Within r2SCAN, monoclinic RhPd₂Sb₄ (space group C2/m) is found to have an unscreened Drude plasma frequency ħω_p of 4.88 eV, a lowest of the three principal unscreened plasma energies of 3.60 eV, a lowest plasmon energy ħω_pl of 16.79 eV, a Q_LSP (−ε′/ε″) at 633 nm of 0.25, a solar-weighted absorptance of an optically thick sample of 37 % and a luminous transmittance of a 10 nm thick film of 22 %.